Simulation summary

| crystal | method | CBM of LaAlO3 relative to BiAlO3 [eV] |
|---|---|---|
| rhombohedral LaAlO3(10-14)/rhombohedral BiAlO3(11-20) junction | r2SCAN+rVV10 with HSE06 band edges | 1.34 |